Simulation summary

Compound, Symmetry, System, Functional, Remark, Result
Na₂Li₈U₁₁W₂O₄₄, P-1, -, r²SCAN, -, energy above the convex hull 0.0 meV/atom; cohesive energy Ec 6.19 eV per atom; mass density 7.05 g/cc; ΔHf (incl. SOC) -2.999 eV per atom
Y₂CSe, R3m, T = 600 K, r²SCAN, -, cubic force at classical thermal amplitudes (% of harmonic) 19; percentage share of four-phonon interactions in the scattering of heat-conducting phonons 11; coherence contribution to lattice thermal conductivity in percent 5
YRhGe2, Immm, -, r²SCAN, -, imaginary part of the interband dielectric function at 3 eV 13; imaginary part of the interband dielectric function at 5 eV 9.9
Sc₃Tl₂InTe₆, C2/m, -, r2SCAN+rVV10, -, mean atomic volume 30.8 Å³ per atom
GaAl3BAs5, R3m, on the lattice of InAl3BAs5, HSE06, -, calculated E_gap 0.84 eV
Mg₂CoRhSb₂, Ibam, -, r²SCAN, -, 44 component of the elastic stiffness tensor in Voigt notation 28.2 GPa; 55 component of the elastic stiffness tensor in Voigt notation 57.3 GPa; 66 component of the elastic stiffness tensor in Voigt notation 27.2 GPa
RbCuIrCl6, C2, -, r2SCAN+rVV10, -, magnetic moment on the copper atom 0.54 μ_B; magnetic moment on the iridium atom 0.09 μ_B
Sr₆P₃N(001) surface, P2₁/c, -, r²SCAN, may be polar, surface formation energy 0.76 J m⁻²
amorphous 60.4TiO₂–29.7HfO₂–9.9Al₂O₃ (mol%), -, -, r2SCAN+rVV10, a learned potential made the glass, harmonic heat capacity at 500 K 0.575 J g⁻¹ K⁻¹; harmonic heat capacity at 600 K 0.598 J g⁻¹ K⁻¹
SrMn(SO₄)₂, R-3, -, r2SCAN+U, -, 15 component of the elastic stiffness tensor in Voigt notation -1.6 GPa
amorphous Si0.6Al0.4O1.1N0.47 on 4H-SiC, -, -, r²SCAN, a learned potential made the glass, density of the dielectric 2.559 g/cc; insulator ε∞ 2.725
MgCdSi2As4, I-4, -, r²SCAN, -, shear elastic modulus 34 GPa; Young's modulus E 86 GPa
Ni₄Ta₂O₉, P-3c1, -, r2SCAN+U, -, mass density 7.73 g/cc; E_hull (compound itself excluded from the hull) 17 meV/atom
zinc-blende magnesium telluride, -, iron at the magnesium position, r2SCAN+rVV10 with HSE06 band edges, -, "spectral width of the emission at T = 300 K (e⁻ capture, initial q = +1) 0.29 eV"
(AgₓCu₁₋ₓ)₂CdSiS₄ (x = 0.875), Pmn2₁, randomly substituted solid solution, HSE06, -, calculated E_gap 2.21 eV
CuZn2GaSe4, R3m, -, r²SCAN, -, upper limit of the phonon spectrum 259 cm⁻¹; DOS-weighted average phonon frequency ωav 143 cm⁻¹; Debye temperature from the first moment of the phonon density of states 274 K; max. phononic bandgap width 0 cm⁻¹; vibrational energy at 0 K 26.5 meV/atom; specific heat capacity at constant volume cV (T = 298 K) 0.328 J g⁻¹ K⁻¹